crystal	symmetry	theory	remark	result
Co2Ge3O8	Pmn21	derived from displacements and Berry phases for the dielectric response (r²SCAN)	-	mean polar phonon frequency 334 cm⁻¹
H9 K1 Re1 Sr1	Pnma, No. 62	r2SCAN	-	width of the hyperbolic region 0.16 eV; mean imaginary dielectric constant ε₂ due to interband transitions at wavelengths of 800 to 2500 nm 4.3
Cu4 O8 Ti3	P2/c, No. 13	r2SCAN	-	incompressibility 108 GPa
Ca1 Mn1 O1 S1	Pnma, No. 62	r2SCAN	-	average spin moment per Mn atom including induced moments 5 μ_B
Ir1 Rh1 V1 Zn1	Pmm2, No. 25	r2SCAN	-	total DOS at the Fermi energy calculated with SOC 0.48 per eV per atom; SOC-corrected cohesive energy 4.91 eV/atom
ordered Mg<sub>0.8</sub>Zn<sub>0.2</sub>O	C2/m, No. 12	r²SCAN with HSE06 band edges	only lower bounds	Fermi-level limit for hole doping measured upward from the top of the valence band 0.33 eV; depth of the n-type pinning level below E<sub>C</sub> 1.29 eV
Cu4 Ga2 Sc1 Zr1	P-6m2, No. 187	r2SCAN	-	average Sc Bader charge 1.59 e; average Zr Bader charge 1.58 e; average Cu Bader charge -0.70 e; average Ga Bader charge -0.19 e
C<sub>8</sub>H<sub>9</sub>NO<sub>9</sub>Zn	P-1, No. 2	r²SCAN+rVV10	-	incompressibility 28 GPa